Sc3MnCo8 (R3m) was studied in r2SCAN, where its net spin moment equals 1.19 μB/atom. Within r2SCAN+rVV10, amorphous Hf70Al25Si5 oxynitride with 50% N (remark: a learned potential made the glass; this method failed its lab check; its conductivities tend to be low) is found to have a thermal conductivity at 100 K from Allen-Feldman theory of 0.356 W/mK, a thermal conductivity at 150 K from Allen-Feldman theory of 0.493 W/mK, a thermal conductivity at 200 K from Allen-Feldman theory of 0.606 W/mK, a thermal conductivity at 250 K from Allen-Feldman theory of 0.692 W/mK, a thermal conductivity at 400 K from Allen-Feldman theory of 0.842 W/mK and a thermal conductivity at 500 K from Allen-Feldman theory of 0.891 W/mK. Within r2SCAN + spin-orbit coupling, Fr2Cu2TiTe4 (C222) is found to have a hole-band spin splitting of 16 meV, a spin-splitting parameter α of the valence band of 0.19 eV Å, a conduction-band spin splitting of 1 meV and a conduction-band spin-splitting constant α of 0.09 eV Å. YAu3Al (P21/m) was studied in r2SCAN, where its PDOS(E_F) of yttrium 4d orbitals per eV per atom of Y equals 0.60, its PDOS(E_F) of gold 5d orbitals per eV per atom of Au equals 0.062 and its PDOS(E_F) of aluminum 3p orbitals per eV per atom of Al equals 0.39. Within HSE06, Ga3BN3P (Cm) (at p = 3 GPa) (remark: doubtful) is found to have a calculated minimum direct band gap of 0.633 eV. Within r2SCAN, Th2B2C3 (Pnnm) is found to have an electronic density of states at the Fermi level N(E_F) of 0.18 per eV per atom. Within SevenNet-l3i5+D3(BJ) (machine-learned potential), Mg2Cd4Se2S3Te (Cm) (+5.4% shear strain between [100] and [010]) is found to have a strain energy of 3.815 meV atom⁻¹ and a shear stress τ of 0.831 GPa. Zr4BN (Imma) was studied in r2SCAN, where its reflectance at 450 nm equals 39 %, its reflectance at 550 nm equals 47 %, its reflectance at 633 nm equals 56 % and its reflectance at 650 nm equals 56 %. MgZr4Zn (P4/mmm) was studied in HSE06, where its ΔE_f equals -0.09 eV atom⁻¹. RuIrTe6 (P-1) was studied in r2SCAN+rVV10, where its Te 5p orbital occupancy per atom equals 4.0 and its Te 5p-band center vs. E_F (occupied states) equals -3.45 eV. Within r2SCAN, cubic BaPbO3 (Pm-3m) is found to have a net spin moment of 0.00 μB/atom. Within r2SCAN, Sc4NiPt2Zn (R-3m) is found to have a modulus of rigidity (G) of 38.1 GPa, a Young modulus of 104 GPa, a lateral contraction ratio ν of 0.36, a density ρ of 8.31 g/cm^3, a bulk modulus B of 125 GPa and an A_U of 0.89.